Simulation summary

Ca2PdPt4Ge3 (No. 115) | r2SCAN | volume of the unit cell 184.9 Å³ | number of formula units Z 1
ZrSi (No. 65) | PBE | volume of the unit cell 72.82 Å³ | number of formula units Z 2 | volume per atom 18.21 Å³
Ca4SnBi4 (No. 218) | r2SCAN | volume of the unit cell (72 atoms) 2478 Å³
Hf3IrC (Cmcm) | r2SCAN | volume of the unit cell (20 atoms) 335.4 Å³
MoSeTe (P-6m2) | PBE+D3(BJ) | volume of the unit cell (6 atoms) 130.9 Å³
C12H10Dy2O16 (No. 2) | r²SCAN+rVV10 | volume of the unit cell 391.6 Å³ | number of atoms in the cell 40
NaCu2SbSe4 (No. 121) | r²SCAN+rVV10 | volume of the unit cell 396.8 Å³ | number of formula units Z 2 | volume per atom 24.80 Å³
MoIr3 (P63/mmc) | LDA | volume of the unit cell 112.8 Å³ | number of atoms in the cell 8
MnFe14Ge (Cmmm) | r2SCAN | volume of the unit cell 381.1 Å³ | number of formula units Z 2
Li2CaSiO4 (No. 121) | r2SCAN | volume of the unit cell 163.5 Å³ | number of formula units Z 2
K3Cu3Se2S (No. 59) | r²SCAN+rVV10 | volume of the unit cell (Z = 2) 437.0 Å³
GeBi2Sb2Te7 (No. 164) | LDA | volume of the unit cell 372.5 Å³ | number of formula units Z 1